DFT results

- Br₄LiSc in P2/m, no. 10: PET-OMAD-S+D3(BJ) (machine-learned potential) unit-cell volume (6 atoms) 147.1 Å³, volume per atom 24.52 Å³